Calculated properties

- BiLa$_2$Tl$_3$Te$_6$ (space group C2/m): r2SCAN+rVV10 V$_{zz}$(La) 1.63 ×10²¹ V/m², lanthanum electric field gradient (EFG) asymmetry parameter 0.25, magnitude of the La quadrupole coupling constant 8.12 MHz, highest nuclear quadrupole resonance frequency of lanthanum 1.73 MHz, V$_{zz}$(Bi) -10.6 ×10²¹ V/m², bismuth electric field gradient (EFG) asymmetry parameter 0.24
- Sr$_2$SiF$_8$ (space group C2/m), +1% uniaxial strain along [001]: r2SCANh computed bandgap energy 8.6 eV